First-principles data

Within PBE+D3(BJ), CdZnO2 (P3m1) is found to have a unit cell volume (4 atoms) of 56.85 Å³.

C<sub>12</sub>Cl<sub>8</sub>N<sub>4</sub>O<sub>2</sub> (C2/m, #12) was studied in HSE06+D3(BJ), where its volume of the conventional unit cell (Z = 2) equals 837.9 Å³.

Within GGA-PBEsol, BaSbAs (Amm2, #38) is found to have a unit cell volume (12 atoms) of 373.7 Å³.

Within r²SCAN, ScAgZnAl (F-43m, #216) is found to have a unit-cell volume (Z = 4) of 270.3 Å³.